At the MACE-MPA-0 (machine-learned potential) level, SrPbHf2O6 in Imm2 shows a volume of the conventional unit cell of 282.1 Å³ and a number of atoms in the cell of 20.